DFT results

TaNiTe5 (Cmcm) by r2SCAN+rVV10 -> volume of the unit cell 747.3 Å³, number of atoms in the cell 28